Simulation summary

Compound  Space group  System  Theory  Result
CsCu2BiCl6  R-3  -3% uniaxial strain along [0001]  r2SCAN  E_strained − E_unstrained 0.515 meV per atom; uniaxial tensile stress (negative in compression) -0.141 GPa
WZ aluminum arsenide  -  -2.4% uniaxial deformation along [0001]  PBEsol  E_strained − E_unstrained 5.570 meV per atom; uniaxial tensile stress (negative in compression) -3.216 GPa
Ca3Al2Te6  R3, No. 146  -1% equibiaxial strain in (0001)  PET-OMAD-S (machine-learned potential)  E_strained − E_unstrained 0.676 meV per atom; mean in-plane stress σ_∥ (positive = tensile) -0.364 GPa
Ca3PbF8  Pm-3m, No. 221  -0.8% equibiaxial strain in (001)  PET-OMAD-S (machine-learned potential)  E_strained − E_unstrained 0.907 meV per atom; mean in-plane stress σ_∥ (positive = tensile) -1.284 GPa
AcSBr  P4/nmm, No. 129  +1.2% uniaxial deformation along [001]  r2SCAN+SOC  E_strained − E_unstrained 1.095 meV per atom; uniaxial tensile stress (negative in compression) 0.907 GPa
TaRhCo2  P4/mmm, No. 123  -3% equibiaxial strain in (100)  PET-OMat-S (machine-learned potential)  E_strained − E_unstrained 27.91 meV per atom; mean in-plane stress σ_∥ (positive = tensile) -11.65 GPa
scheelite-type calcium molybdate  -  +2% equibiaxial strain in (110)  PBEsol  E_strained − E_unstrained 4.096 meV per atom; mean in-plane stress σ_∥ (positive = tensile) 2.525 GPa
MgLa2SnO6  R-3, No. 148  +2.4% uniaxial deformation along [0001]  optPBE-vdW  E_strained − E_unstrained 4.200 meV per atom; uniaxial tensile stress (negative in compression) 4.370 GPa